InSnSbO6 (P312)
functional: HSE
formation enthalpy: -1.46 eV atom⁻¹